compound, space group, functional, cell volume V [Å³], number of formula units Z
Al2Ni, Pnma, MACE-MPA-0 (machine-learned potential), 161.2, 4